Computed values

La11CoNiSb10Te (P1) (double counting: fixed, bands: r2scan, kelvin: 600) was studied in r2SCAN+DMFT at 600 K with no U on the anions and a fixed double counting, where its magnetic-ion contribution to the states at the poorer edge of the DMFT gap (0 if there is no gap or a wide band sets it) equals 0.00 %. Within PBEsol+DMFT at 600 K with a fixed double counting and no 4f levels on trivalent Ce, Ce2 Mn1 N3 (Immm) (double counting: fixed, bands: pbesol, kelvin: 600) is found to have a magnetic-ion contribution to the states at the poorer edge of the DMFT gap (0 if there is no gap or a wide band sets it) of 0.00 %. Within PBEsol+DMFT at 600 K with a fixed double counting, Co15 Mn2 Pr2 (R-3m) (remark: 4f levels left out; 4f moments left out) is found to have a magnetic-ion contribution to the states at the poorer edge of the DMFT gap (0 if there is no gap or a wide band sets it) of 0.00 % and a DMFT average long-lived local moment per Mn atom of 3.33 μB. Within r2SCAN+DMFT at 600 K, Co1 Nb2 O6 (P4_2/mnm) is found to have a magnetic-ion contribution to the states at the poorer edge of the DMFT gap (0 if there is no gap or a wide band sets it) of 3 %. Within r2SCAN+DMFT at 600 K, GaTi4N3 (P63/mmc) is found to have a magnetic-ion contribution to the states at the poorer edge of the DMFT gap (0 if there is no gap or a wide band sets it) of 0.00 %. Within r2SCAN+DMFT at 600 K, lammerite (Cu3(AsO4)2) (P21/c) (double counting: following, bands: r2scan, kelvin: 600) is found to have a magnetic-ion contribution to the states at the poorer edge of the DMFT gap (0 if there is no gap or a wide band sets it) of 52 %. Au1 Fe1 Pd6 (I4_1/amd) was studied in r2SCAN+DMFT at 600 K with a fixed double counting, where its magnetic-ion contribution to the states at the poorer edge of the DMFT gap (0 if there is no gap or a wide band sets it) equals 0.00 % and its DMFT average long-lived local moment per Fe atom equals 3.05 μB. Within PBEsol+DMFT at 600 K, H1 O2 Ru1 (Pmn2_1) (double counting: following, bands: pbesol, kelvin: 600) is found to have a magnetic-ion contribution to the states at the poorer edge of the DMFT gap (0 if there is no gap or a wide band sets it) of 0.00 % and a quasiparticle residue from DMFT of 0.58. Within PBEsol+DMFT at 600 K with a fixed double counting, Al1 Fe4 La2 Si3 (Amm2) (double counting: fixed, bands: pbesol, kelvin: 600) is found to have a magnetic-ion contribution to the states at the poorer edge of the DMFT gap (0 if there is no gap or a wide band sets it) of 0.00 %. Within PBEsol+DMFT at 600 K, Cu1 O20 V8 (P2/m) (double counting: following, bands: pbesol, kelvin: 600) is found to have a magnetic-ion contribution to the states at the poorer edge of the DMFT gap (0 if there is no gap or a wide band sets it) of 0.00 %. Within PBEsol+DMFT at 600 K, MgPd8Sn2 (Immm) (double counting: following, bands: pbesol, kelvin: 600) is found to have a magnetic-ion contribution to the states at the poorer edge of the DMFT gap (0 if there is no gap or a wide band sets it) of 0.00 %. Within r2SCAN+DMFT at 600 K with a fixed double counting, Bi1 Pd2 Te3 (P-3m1) is found to have a magnetic-ion contribution to the states at the poorer edge of the DMFT gap (0 if there is no gap or a wide band sets it) of 0.00 %. La2Co3Ru (C2/m) (double counting: fixed, bands: r2scan, kelvin: 600) was studied in r2SCAN+DMFT at 600 K with a fixed double counting, where its magnetic-ion contribution to the states at the poorer edge of the DMFT gap (0 if there is no gap or a wide band sets it) equals 0.00 %. B1 Co1 Fe1 (Fmmm) (double counting: fixed, bands: r2scan, kelvin: 300) was studied in r2SCAN+DMFT at 300 K with a fixed double counting, where its magnetic-ion contribution to the states at the poorer edge of the DMFT gap (0 if there is no gap or a wide band sets it) equals 0.00 %. O3 Th1 V1 (Pnma) (double counting: following, bands: r2scan, kelvin: 600) was studied in r2SCAN+DMFT at 600 K, where its magnetic-ion contribution to the states at the poorer edge of the DMFT gap (0 if there is no gap or a wide band sets it) equals 56 %. Within r2SCAN+DMFT at 600 K with a fixed double counting, Mn5Co6Ge (Immm) (double counting: fixed, kelvin: 600) is found to have a magnetic-ion contribution to the states at the poorer edge of the DMFT gap (0 if there is no gap or a wide band sets it) of 0.00 %. La1 Rh2 Ti2 (I4/mmm) (double counting: fixed, bands: pbesol, kelvin: 600) was studied in PBEsol+DMFT at 600 K with a fixed double counting, where its magnetic-ion contribution to the states at the poorer edge of the DMFT gap (0 if there is no gap or a wide band sets it) equals 0.00 %. TiHg2 (P6/mmm) was studied in PBEsol+DMFT at 600 K with a fixed double counting, where its magnetic-ion contribution to the states at the poorer edge of the DMFT gap (0 if there is no gap or a wide band sets it) equals 0.00 %. Within r2SCAN+DMFT at 600 K with a fixed double counting, Co2 Mn1 Sn3 (Cmmm) is found to have a magnetic-ion contribution to the states at the poorer edge of the DMFT gap (0 if there is no gap or a wide band sets it) of 0.00 %. Within r2SCAN+DMFT at 600 K with a fixed double counting, C5 Ca2 Co5 Y3 (P4_2) (double counting: fixed, bands: r2scan, kelvin: 600) is found to have a magnetic-ion contribution to the states at the poorer edge of the DMFT gap (0 if there is no gap or a wide band sets it) of 0.00 %. Within PBEsol+DMFT at 600 K with a fixed double counting, Nb4 Si5 V2 (Ibam) is found to have a magnetic-ion contribution to the states at the poorer edge of the DMFT gap (0 if there is no gap or a wide band sets it) of 0.00 %. CsCl-type TiBe was studied in r2SCAN+DMFT at 600 K with a fixed double counting, where its magnetic-ion contribution to the states at the poorer edge of the DMFT gap (0 if there is no gap or a wide band sets it) equals 0.00 %. gamma′-Fe4N (Pm-3m) was studied in PBEsol+DMFT at 600 K with a fixed double counting, where its magnetic-ion contribution to the states at the poorer edge of the DMFT gap (0 if there is no gap or a wide band sets it) equals 0.00 %. Ga8 Mn1 Mo1 (Pm-3m) (double counting: fixed, bands: pbesol, kelvin: 600) was studied in PBEsol+DMFT at 600 K with a fixed double counting, where its magnetic-ion contribution to the states at the poorer edge of the DMFT gap (0 if there is no gap or a wide band sets it) equals 0.00 %.